We ran r2SCAN on InTaS2 in P-6m2 (remark: without LO-TO splitting) and found that its top optical phonon is 396 cm⁻¹.
When Co1 O8 Sr4 Ta1 in Cmmm, #65 is calculated with r2SCAN+U, the energy above hull is 0.0 meV/atom, the density is 6.34 g/cm³ and the formation energy with spin-orbit coupling is -2.949 eV/atom.
When Zr on Ca's site in orthorhombic CaZrO3 in Pnma is calculated with r2SCAN with HSE06 band edges (remark: further charges may be stable), the transition level above valence band (+2/+1) is 4.92 eV and the transition level below conduction band (+2/+1) is 0.72 eV.
We ran r2SCAN on the (010) surface of RuNi5 in Pmmn (3.7 Å film) and found that its density of states within about 0.2 eV of the Fermi level is 0.974 states/eV per atom, its spin polarisation near the Fermi level is -59.14 % and its largest spin moment on one atom is 1.574 μB.
When Fe1 O6 Sn1 Ti1 in P2₁/c, #14 is calculated with r2SCAN+U+rVV10, the energy of formation is -2.16 eV per atom.
We ran r2SCAN on Ce1 Ru1 Si1 in P4/nmm, #129 and found that its electrons per atom (filled shells, Si 3p) is 2.7 and its band centre from the Fermi level (filled shells, Si 3p) is -3.12 eV.
When YZr2Ga9 in P4/mmm is calculated with r2SCAN, the volume is 17.7 Å³ per atom.
We ran r2SCAN+U+rVV10 shifted to the HSE06 gap on C4H8CoO7 in P-1 and found that its onset of direct absorption at 1 per μm is 3.64 eV, its calculated onset above band gap is 0.05 eV, its onset of direct absorption at 10 per μm is 4.70 eV, its direct absorption at 589 nm is 0.00 per μm and its efficiency of an ideal solar cell 0.5 μm thick by direct absorption is 0.6 %.
We ran r2SCANh on Ba4 Ga4 Se12 Sn1 in P4̄2₁c, #114 and found that its energy of formation is -1.44 eV per atom.
When Be1 Mo1 N2 in P6₃mc, #186 is calculated with r2SCAN, the mean Bader basin volume (Be) is 1.6 Å³, the mean Bader basin volume (Mo) is 10.3 Å³ and the mean Bader basin volume (N) is 11.9 Å³.
When Hf2 N1 Zr1 in Cmmm, #65 is calculated with PBEsol with spin–orbit coupling, the plasma energy is 3.6 eV, the root mean square Fermi speed is 0.47 ×10⁶ m/s, the states of both spins at Fermi level is 0.38 per eV per atom, the electron phonon coupling lambda is 0.25, the transport electron phonon coupling is 0.29 and the phonon energy below which half of the transport coupling lies is 20 meV.
We ran r2SCAN on Ni8 P2 Zn1 in P1̄, #2 and found that its energy of formation is -0.32 eV per atom.
We ran r2SCAN on As1 Ba2 Fe1 O3 Sc1 in P4/nmm, #129 and found that its field gradient Vzz (Fe) is 1.38 ×10²¹ V/m², its field gradient's asymmetry (Fe) is 0.72, its field gradient Vzz (Sc) is 5.30 ×10²¹ V/m², its field gradient's asymmetry (Sc) is 0.07, its quadrupole coupling size (Sc) is 28.2 MHz and its highest NQR line (Sc) is 6.04 MHz.
We ran r2SCAN with spin–orbit coupling on CsCaTaS4 in P21/m and found that its valence spin splitting is 0.00 meV, its valence spin splitting coefficient α is 0.00 eV Å, its conduction spin splitting is 0.00 meV and its conduction spin splitting coefficient α is 0.00 eV Å.
When Ca1 Ni1 O12 P4 in C2/c, #15 is calculated with r2SCAN+U, the bulk over shear modulus is 1.69, the longitudinal sound speed is 5.77 km/s, the transverse sound speed is 3.32 km/s, the mean sound speed is 3.69 km/s, the Debye temperature is 471 K and the minimum lattice thermal conductivity is 1.3 W/(m K).
We ran r2SCAN on In2 S2 Te1 in I4₁md, #109 (remark: without LO-TO splitting) and found that its top optical phonon is 343 cm⁻¹.